formula & space group & method & calculated optical absorption onset relative to E$_g$ [eV] & lowest photon energy with direct absorption coefficient α$_{dir}$ ≥ 10 μm⁻¹ [eV] & absorption coefficient at 589 nm from direct transitions [per μm] & ideal solar cell efficiency η (thickness L = 0.5 μm, direct absorption) [%] \\
\hline
Na2BaNiH8 & P-3m1 & r2SCAN shifted to the HSE06 gap & 1.04 & 4.77 & 0.00 & 4.3 \\
HgCu$_2$O$_4$ & I4$_1$/amd & r2SCAN shifted to the HSE06 gap & 0.46 & 2.63 & 0.00 & 8.9 \\